Calculated properties

triclinic FeB₂O₄ (#2) by r²SCAN+U -> unit-cell volume 113.5 Å³, number of atoms in the cell 14
BaPtZn2Ge (I4mm) by MS0 -> volume of the unit cell 209.9 Å³, number of formula units Z 2